DFT results

## K2LiVS4 (Fddd)
LDA results
unit cell volume: 1480 Å³
number of formula units Z: 8
volume per atom: 23.13 Å³